With r2SCAN+rVV10, we obtain for triclinic C12H11Br2NO2 (P-1, #2) an elastic constant C44 of 6.1 GPa, an elastic constant C55 of 6.9 GPa, an elastic constant C66 of 5.6 GPa, an elastic constant C14 of 0.0 GPa, an elastic constant C15 of 0.6 GPa and an elastic constant C16 of -1.1 GPa.